DFT results

With the study of a defect in DD-RSH-CAM (with r2SCAN's lattice and size correction), we obtain for Cu on Mg's site in Mg2GeO4 [Pnma] an E<sub>C</sub> − E<sub>D</sub> (DD-RSH-CAM) of 5.92 eV, a defect acceptor level above the VBM (DD-RSH-CAM) of 6.68 eV and a DD-RSH-CAM depth of the defect's deepest level from the nearer band edge of 1.93 eV.

Calculations on PdSc<sub>3</sub>S [Cmcm] with DFT (r2SCAN) yield a plasma frequency of 2.41 eV, a Fermi-surface rms average of v<sub>F</sub> of 2.72 ×10⁵ m/s, a ρ·λ of 23.9 ×10⁻¹⁶ Ω m², a smallest intraband plasma frequency of 1.54 eV, a largest intraband plasma frequency of 3.37 eV and a resistivity scaling figure of merit ρλ for the best axis of 13.1 ×10⁻¹⁶ Ω m².

With the RPA on formation and cohesion (on r2SCAN's orbitals), we obtain for Zr<sub>8</sub>C<sub>4</sub>N<sub>3</sub> [C2/m] (remark: from hcp Zr) an energy of formation from the elements within the RPA of -1.34 eV atom⁻¹.

With r2SCAN, from the optical spectrum, we obtain for L21 AlFeCo<sub>2</sub> an intraband plasma frequency of 5.73 eV.

With DFT (r2SCAN), we obtain for Hf4ZnC2S [P-6m2] a number of electrons in occupied 3p states per S atom of 4.6 and a normalized first moment of the occupied S 3p projected density of states about E<sub>F</sub> of -5.39 eV.

With DFT (r2SCAN), we obtain for Li3Y2AlS6 [C2/m] a convex hull distance ΔE<sub>hull</sub> of 67 meV atom⁻¹, a cohesive energy (E<sub>coh</sub>) of 4.70 eV atom⁻¹ and a calculated density of 3.03 g/cc.

Calculations on InSBr [P3m1] with r2SCAN+rVV10 yield a V<sub>zz</sub>(In) of 9.43 ×10²¹ V/m², a quadrupole asymmetry parameter for indium of 0.00, an In quadrupolar coupling constant C<sub>Q</sub> (absolute value) of 176 MHz, a maximum indium nuclear quadrupole resonance (NQR) frequency of 29.3 MHz, a V<sub>zz</sub>(S) of -5.41 ×10²¹ V/m² and a quadrupole asymmetry parameter for sulfur of 0.00.

With r2SCAN+rVV10, we obtain for CaSr<sub>2</sub>Te<sub>3</sub> [P-3m1] (calculated at 300 K) a phonon thermal conductivity (κ<sub>ph</sub>) of 6.5 W/mK, a k<sub>L</sub> (no isotope scattering) of 6.7 W/mK, a lattice thermal conductivity at a crystallite size of 100 nm of 4.5 W/mK, a thermal diffusivity due to phonons of 5.6 mm²/s, an isochoric heat capacity per unit volume of 1.15 MJ/(m³ K) and a C<sub>v</sub>-weighted anharmonic phonon linewidth as % of frequency of 1.1.

Calculations on VCa<sub>2</sub>O<sub>4</sub> [Pbam] (ferromagnetic order) with DFT (r2SCAN) yield a volume of 12 Å³ per atom.

With r2SCAN+rVV10, we obtain for RbLiTiTe3 [P21/m] a ΔH<sub>f</sub> of -1.0 eV atom⁻¹.

Calculations on a (001) slab of Mg<sub>2</sub>SiO<sub>4</sub> [Fddd] (13.5 Å thick film) with DFT (r2SCAN) yield a surface energy γ of 1.3 J m⁻².

With r2SCAN+rVV10, we obtain for F-43m CdTe(111)B on R-3m Tl2O(0001) a work of interfacial separation of 0.42 J m⁻², a shortest nearest-neighbor distance across the interface of 2.85 Å and an interface dipole of 0.73 eV.